Calculated properties

| compound | symmetry | measured | theory | remark | result |
|---|---|---|---|---|---|
| orthorhombic Ba1 O4 Si1 Sr1 | Pnma | - | r2SCAN meta-GGA | - | density 5.09 g/cm^3; E$_{hull}$ (compound itself excluded from the hull) -13 meV per atom; atomization energy per atom 6.13 eV per atom |
| tetragonal Co1 Ga4 Rh3 | P4/mmm | - | r2SCAN meta-GGA | - | density 10.2 g/cm^3 |
| In$_2$O$_3$-SnO$_2$-ZnO glass (28.2 mol% In$_2$O$_3$ and 25.6 mol% ZnO, balance SnO$_2$) | - | - | r²SCAN+rVV10 | a learned potential made the glass | density 6.617 g/cm^3; E 108.458 GPa; average cation coordination 5.498; mean bond length 2.100 Å; energy of formation from the elements -1.735 eV per atom |
| zircon-type ScAsO$_4$ | I4$_1$/amd | - | r2SCAN meta-GGA | - | density 4.41 g/cm^3; E$_{hull}$ (compound itself excluded from the hull) -117 meV per atom; atomization energy per atom 5.51 eV per atom |
| wurtzite MgS | P6$_3$mc | MgS (Fm-3m): cohesive energy 739 kJ/mol (heats of formation); MgS (cubic, Fm-3m): density 2.68 g/cm³ (theoretical density) | r2SCAN meta-GGA | - | density 2.06 g/cm^3; atomization energy per atom 3.99 eV per atom |
| orthorhombic Al4 Mn1 | Cmcm | Al4 Mn1 (phase not stated): density 3.624 g/cm³ (X-ray) | r2SCAN meta-GGA | - | density 3.66 g/cm^3; E$_{hull}$ (compound itself excluded from the hull) 35 meV per atom; atomization energy per atom 3.67 eV per atom; density of states at the Fermi energy 0.32 per eV per atom |
| tetragonal Cd2 In1 Na1 Se4 | I-42m | - | DFT (PBEsol) | - | density 4.816 g/cm^3; average distance from each atom to its closest neighbor 2.631 Å; a-axis lattice constant 6.300 Å; length of lattice vector c 11.79 Å; mean distance d$_{avg}$ of the 4 nearest atoms from the Na site 2.796 Å |
| chalcopyrite CdSnAs$_2$ | - | density 5.72 g/cm³ (chalcopyrite) | r2SCAN meta-GGA | - | density 5.58 g/cm^3; E$_{hull}$ (compound itself excluded from the hull) -63 meV per atom; atomization energy per atom 2.72 eV per atom; density of states at the Fermi energy 0.00 per eV per atom |
| Si$_{0.77}$Y$_{0.23}$O$_{0.48}$N$_{0.94}$ glass | - | - | r²SCAN+rVV10 | a learned potential made the glass | density 3.511 g/cm^3; E 160 GPa; average cation coordination 4.55; mean bond length 1.939 Å; energy of formation from the elements -1.87 eV per atom |
| rhombohedral Cd3 In1 Y4 | R-3m | - | r2SCAN meta-GGA | - | density 6.40 g/cm^3; E$_{hull}$ (compound itself excluded from the hull) 0 meV per atom; atomization energy per atom 3.22 eV per atom; density of states at the Fermi energy 0.84 per eV per atom |
| tetragonal ordered Ta$_{0.5}$Nb$_{0.5}$Ru$_2$Ir | I4/mmm | - | r2SCAN meta-GGA | - | density 15.11 g/cm^3; average distance from each atom to its closest neighbor 2.742 Å; a-axis lattice constant 5.485 Å; length of lattice vector c 7.765 Å; mean distance d$_{avg}$ of the 12 nearest atoms from the Ir site 2.743 Å |
| rhombohedral Al1 La1 O6 Y2 | R3 | - | DFT (PBEsol) | - | density 5.797 g/cm^3; average distance from each atom to its closest neighbor 2.032 Å; a-axis lattice constant 5.686 Å; length of lattice vector c 13.49 Å; avg. distance from Y to its 6 NNs 2.268 Å |
| tetragonal In2 O5 Sr2 | I-42m | - | r2SCAN meta-GGA | - | density 5.558 g/cm^3; average distance from each atom to its closest neighbor 2.162 Å; a-axis lattice constant 5.441 Å; length of lattice vector c 9.788 Å; mean distance d$_{avg}$ of the 6 nearest atoms from the Sr site 2.580 Å |
| tetragonal Ni1 Rb1 Se2 | I-4m2 | - | r2SCAN meta-GGA | - | density 4.917 g/cm^3; average distance from each atom to its closest neighbor 2.592 Å; a-axis lattice constant 4.078 Å; length of lattice vector c 12.27 Å; mean distance d$_{avg}$ of the 4 nearest atoms from the Ni site 2.276 Å |
| Al$_{0.55}$Si$_{0.45}$O$_{0.94}$N$_{0.53}$ glass | - | - | a learned potential | - | density 2.824 g/cm^3; total atomic number density 84.054 atoms/nm³; mean coordination of the cations 4.147 |
| Ba3AlO5 | I4/mcm | - | r2SCAN meta-GGA | - | density 5.65 g/cm^3; E$_{hull}$ (compound itself excluded from the hull) 55 meV per atom; atomization energy per atom 5.50 eV per atom; density of states at the Fermi energy 0.51 per eV per atom |
| tetragonal Mg1 Na2 Se4 Sn1 | I-4 | - | r2SCAN meta-GGA | - | density 3.561 g/cm^3; average distance from each atom to its closest neighbor 2.633 Å; a-axis lattice constant 6.802 Å; length of lattice vector c 10.18 Å; mean distance d$_{avg}$ of the 4 nearest atoms from the Na site 2.914 Å |
| cubic Ag2 Se1 | Pn-3m | Ag2 Se1 (orthorhombic, P212121): density 8.237 g/cm³ (293 K, X-ray diffraction) | r2SCAN meta-GGA | - | density 5.440 g/cm^3; average distance from each atom to its closest neighbor 2.445 Å; a-axis lattice constant 5.645 Å; mean distance d$_{avg}$ of the 2 nearest atoms from the Ag site 2.445 Å |
| orthorhombic Ba2 O3 Zr1 | Immm | - | r2SCAN meta-GGA | - | density 5.97 g/cm^3; E$_{hull}$ (compound itself excluded from the hull) 121 meV per atom; atomization energy per atom 5.92 eV per atom; density of states at the Fermi energy 0.12 per eV per atom |
| rhombohedral Co1 La1 O6 Sb1 Sr1 | R3 | - | r²SCAN+U | - | density 6.53 g/cm^3 |
| PuReB2 | Pnma | - | r2SCAN meta-GGA | - | density 14.8 g/cm^3 |
| monoclinic Fe1 Ga1 O8 Ta2 | Cm | - | HSE06 hybrid DFT | - | density 6.753 g/cm^3; average distance from each atom to its closest neighbor 1.896 Å; a-axis lattice constant 12.54 Å; b 3.821 Å; length of lattice vector c 6.627 Å; conventional-cell β 107.6 deg |
| tetragonal Cs1 Hf6 Si10 Te2 | P-4m2 | - | r²SCAN+rVV10 | - | density 7.96 g/cm^3; E$_{hull}$ (compound itself excluded from the hull) 29 meV per atom; atomization energy per atom 5.65 eV per atom; density of states at the Fermi energy 0.20 per eV per atom |
| trigonal Ag2 Hg2 P4 Sr3 | P-3m1 | - | r²SCAN+rVV10 | - | density 6.49 g/cm^3; E$_{hull}$ (compound itself excluded from the hull) 42 meV per atom; atomization energy per atom 3.24 eV per atom; density of states at the Fermi energy 0.04 per eV per atom |
| trigonal In1 Sb1 Sn1 | P3m1 | - | r²SCAN+rVV10 | - | density 6.81 g/cm^3; E$_{hull}$ (compound itself excluded from the hull) 109 meV per atom; atomization energy per atom 2.97 eV per atom; density of states at the Fermi energy 0.35 per eV per atom |
| amorphous Hf44La29Zr27 oxide | - | - | r²SCAN+rVV10 | a learned potential made the glass | density 7.297 g/cm^3; E 113.520 GPa; average cation coordination 6.570; mean bond length 2.233 Å; energy of formation from the elements -3.736 eV per atom |
| RbKHgGe | Ama2 | - | r²SCAN+rVV10 | - | density 4.82 g/cm^3; E$_{hull}$ (compound itself excluded from the hull) 25 meV per atom; atomization energy per atom 1.87 eV per atom |
| hexagonal In2 Mo3 N6 | P6$_3$/mcm | - | r2SCAN meta-GGA | - | density 7.98 g/cm^3; atomization energy per atom 4.91 eV per atom; density of states at the Fermi energy 0.055 per eV per atom |
| amorphous Hf41Ta37Ge22 oxide | - | - | r²SCAN+rVV10 | a learned potential made the glass | density 7.49 g/cm^3 |
| orthorhombic Al1 B1 F4 S1 | Fmmm | - | r²SCAN+rVV10 | - | density 3.04 g/cm^3; E$_{hull}$ (compound itself excluded from the hull) 146 meV per atom; atomization energy per atom 5.16 eV per atom |
| SiO$_2$-Y$_2$O$_3$ glass (molar ratio 93.6:6.4) | - | - | r²SCAN+rVV10 | a learned potential made the glass | density 2.535 g/cm^3; E 58.364 GPa; average cation coordination 4.176; mean bond length 1.720 Å; energy of formation from the elements -3.038 eV per atom |
| cubic Cr4 Fe1 Li1 O8 | F-43m | - | r²SCAN+U | - | density 4.65 g/cm^3; E$_{hull}$ (compound itself excluded from the hull) -13 meV per atom |